Simulation summary

formula  symmetry  functional  result
Ru4Ir3  P63/m  DFT (r2SCAN)  volume of the unit cell 193.1 Å³; number of formula units Z 2; volume per atom 13.79 Å³
Cs3RbSrCl6  R-3c  r²SCAN+rVV10  volume of the unit cell (hexagonal axes) 2398 Å³; number of formula units Z 6
Pd6Ge2Si  P-62c  DFT (PBE)  volume of the unit cell 272.4 Å³; number of formula units Z 2; volume per atom 15.13 Å³
Ti2TaMoS8  Imm2  rev-vdW-DF2  volume of the unit cell (24 atoms) 451.6 Å³
Ni4GaAl3  P6/mmm  DFT (r2SCAN)  volume of the unit cell (24 atoms) 331.0 Å³
ScAgO2  P63/mmc  MS2  volume of the unit cell 110.7 Å³; number of formula units Z 2
Na2CdGeS4  I-4  MACE-MPA-0 (machine-learned potential)  volume of the unit cell 411.2 Å³; number of formula units Z 2; volume per atom 25.70 Å³
D03 triiron aluminide  -  optB86b-vdW  volume of the unit cell 185.0 Å³; number of atoms in the cell 16
KN3 (potassium azide)  R-3m  rMS-RPBEl  volume of the unit cell (hexagonal axes) 279.0 Å³; number of formula units Z 3
SnGe3  Pmm2  PET-OMat-S (machine-learned potential)  volume of the unit cell 215.7 Å³; number of formula units Z 2
SrCd5Se6  C2/m  DFT (PBEsol)  volume of the unit cell 563.4 Å³; number of formula units Z 2; volume per atom 23.48 Å³
La3P2I  P-3m1  r²SCAN+rVV10  volume of the unit cell (Z = 1) 179.8 Å³; volume per atom 29.97 Å³
Pb2MnZnO2SeS  P3m1  MACE-MPA-0 (machine-learned potential)  volume of the unit cell (16 atoms) 344.7 Å³
LaAu2Pt3  Cmmm  hybrid DFT (HSE06)  volume of the unit cell (12 atoms) 235.1 Å³; volume per atom 19.59 Å³
BaSrF2I2  Imma  DFT (PBE)  volume of the unit cell 749.9 Å³; number of formula units Z 4
CsLiB2C14  P2/m  DFT (r2SCAN)  volume of the unit cell (18 atoms) 217.1 Å³